{"compound": "manganese(II) ferrocyanide", "space_group": "P-31m, trigonal", "method": "r2SCAN", "elastic constant (C11) [GPa]": 96.0, "elastic constant (C12) [GPa]": 44.4, "elastic constant (C13) [GPa]": 66.3, "elastic constant (C33) [GPa]": 123, "elastic constant (C44) [GPa]": 51.4, "elastic constant (C15) [GPa]": -11.6}
{"compound": "In7RhGeO8", "space_group": "F-43m, cubic", "method": "r2SCAN", "elastic constant (C11) [GPa]": 235, "elastic constant (C12) [GPa]": 76.6, "elastic constant (C44) [GPa]": 38.6}
{"compound": "Ba2ZnB6O12", "space_group": "P-1, triclinic", "method": "r2SCAN", "elastic constant (C44) [GPa]": 13.8, "elastic constant (C55) [GPa]": 9.8, "elastic constant (C66) [GPa]": 45.6, "elastic constant (C14) [GPa]": -0.2, "elastic constant (C15) [GPa]": 2.0, "elastic constant (C16) [GPa]": 2.1}
{"compound": "Na6ZnF8", "space_group": "Fm-3m, cubic", "method": "r2SCAN", "elastic constant (C11) [GPa]": 97.1, "elastic constant (C12) [GPa]": 23.9, "elastic constant (C44) [GPa]": 26.3}
{"compound": "gallium orthotantalate", "space_group": "Pbcn, orthorhombic", "method": "r2SCAN", "elastic constant (C44) [GPa]": 120, "elastic constant (C55) [GPa]": 199, "elastic constant (C66) [GPa]": 120}
{"compound": "MoCrAl", "space_group": "I4mm, tetragonal", "method": "r2SCAN", "elastic constant (C11) [GPa]": 292, "elastic constant (C12) [GPa]": 90.2, "elastic constant (C13) [GPa]": 102, "elastic constant (C33) [GPa]": 256, "elastic constant (C44) [GPa]": 114, "elastic constant (C66) [GPa]": 132}
{"compound": "YNi2SbO6", "space_group": "R3, rhombohedral", "method": "r2SCAN+U", "elastic constant (C15) [GPa]": 11.1}
{"compound": "AgCuGe2Te4", "space_group": "Fmm2, orthorhombic", "method": "r2SCAN+rVV10", "elastic constant (C11) [GPa]": 54.1, "elastic constant (C12) [GPa]": 35.2, "elastic constant (C13) [GPa]": 26.4, "elastic constant (C22) [GPa]": 113, "elastic constant (C23) [GPa]": 47.6, "elastic constant (C33) [GPa]": 36.4}
{"compound": "Na3LaBi2S6", "space_group": "C2/m", "method": "r2SCAN", "elastic constant (C44) [GPa]": 23.9, "elastic constant (C55) [GPa]": 24.2, "elastic constant (C66) [GPa]": 31.4, "elastic constant (C15) [GPa]": -5.4, "elastic constant (C25) [GPa]": 4.7, "elastic constant (C35) [GPa]": -0.2}
{"compound": "Bi3IrS6", "space_group": "P21/m, monoclinic", "method": "r2SCAN+rVV10", "elastic constant (C44) [GPa]": 28.8, "elastic constant (C55) [GPa]": 6.4, "elastic constant (C66) [GPa]": 11.2, "elastic constant (C15) [GPa]": -0.4, "elastic constant (C25) [GPa]": -0.8, "elastic constant (C35) [GPa]": -3.1}
{"compound": "LaRhAl4Ge2", "space_group": "P4/mmm", "method": "r2SCAN", "elastic constant (C11) [GPa]": 171, "elastic constant (C12) [GPa]": 69.1, "elastic constant (C13) [GPa]": 63.2, "elastic constant (C33) [GPa]": 168, "elastic constant (C44) [GPa]": 62.4, "elastic constant (C66) [GPa]": 34.1}
{"compound": "Sr8Pt2Au", "space_group": "C2/m", "method": "r2SCAN", "elastic constant (C44) [GPa]": 9.4, "elastic constant (C55) [GPa]": 14.8, "elastic constant (C66) [GPa]": 15.3, "elastic constant (C15) [GPa]": -5.1, "elastic constant (C25) [GPa]": 1.5, "elastic constant (C35) [GPa]": 1.0}
{"compound": "Tb6NiBr10", "space_group": "P-1, triclinic", "method": "r2SCAN+rVV10", "elastic constant (C45) [GPa]": 2.9, "elastic constant (C46) [GPa]": -1.7, "elastic constant (C56) [GPa]": -0.5}
{"compound": "Mg3Ga2", "space_group": "P4/mbm", "method": "r2SCAN", "elastic constant (C11) [GPa]": 85.3, "elastic constant (C12) [GPa]": 38.3, "elastic constant (C13) [GPa]": 43.3, "elastic constant (C33) [GPa]": 56.3, "elastic constant (C44) [GPa]": 28.4, "elastic constant (C66) [GPa]": 40.9}
{"compound": "LaNi4Ge", "space_group": "Cmmm, orthorhombic", "method": "r2SCAN", "elastic constant (C11) [GPa]": 211, "elastic constant (C12) [GPa]": 94.9, "elastic constant (C13) [GPa]": 108, "elastic constant (C22) [GPa]": 206, "elastic constant (C23) [GPa]": 113, "elastic constant (C33) [GPa]": 251}
{"compound": "V3Cr3B4", "space_group": "Amm2, orthorhombic", "method": "r2SCAN", "elastic constant (C11) [GPa]": 553, "elastic constant (C12) [GPa]": 148, "elastic constant (C13) [GPa]": 148, "elastic constant (C22) [GPa]": 569, "elastic constant (C23) [GPa]": 176, "elastic constant (C33) [GPa]": 580}
{"compound": "Nb2NiSi2", "space_group": "Immm, orthorhombic", "method": "r2SCAN", "elastic constant (C11) [GPa]": 366, "elastic constant (C12) [GPa]": 148, "elastic constant (C13) [GPa]": 125, "elastic constant (C22) [GPa]": 373, "elastic constant (C23) [GPa]": 118, "elastic constant (C33) [GPa]": 419}
{"compound": "TiMnNiAl", "space_group": "F-43m, cubic", "method": "r2SCAN", "elastic constant (C11) [GPa]": 343, "elastic constant (C12) [GPa]": 110, "elastic constant (C44) [GPa]": 123}
{"compound": "TiVO4", "space_group": "Pmn21, orthorhombic", "method": "r2SCAN+U", "elastic constant (C44) [GPa]": 70.7, "elastic constant (C55) [GPa]": 36.3, "elastic constant (C66) [GPa]": 62.5}
{"compound": "CsCl-type GdCu", "method": "r2SCAN", "elastic constant (C11) [GPa]": 117, "elastic constant (C12) [GPa]": 48.6, "elastic constant (C44) [GPa]": 35.5}
{"compound": "La4Ir2Cu", "space_group": "C2/m, monoclinic", "method": "r2SCAN", "elastic constant (C11) [GPa]": 62.9, "elastic constant (C12) [GPa]": 38.3, "elastic constant (C13) [GPa]": 39.1, "elastic constant (C22) [GPa]": 83.4, "elastic constant (C23) [GPa]": 46.0, "elastic constant (C33) [GPa]": 70.7}
{"compound": "CaAg2GeS4", "space_group": "I222, orthorhombic", "method": "r2SCAN", "elastic constant (C11) [GPa]": 104, "elastic constant (C12) [GPa]": 32.8, "elastic constant (C13) [GPa]": 44.7, "elastic constant (C22) [GPa]": 68.2, "elastic constant (C23) [GPa]": 28.4, "elastic constant (C33) [GPa]": 41.2}
{"compound": "YPd5Sn2", "space_group": "Immm", "method": "r2SCAN", "elastic constant (C11) [GPa]": 153, "elastic constant (C12) [GPa]": 94.2, "elastic constant (C13) [GPa]": 101, "elastic constant (C22) [GPa]": 186, "elastic constant (C23) [GPa]": 103, "elastic constant (C33) [GPa]": 213}
{"compound": "YAgCr2O8", "space_group": "I-4, tetragonal", "method": "r2SCAN", "elastic constant (C16) [GPa]": 11.3}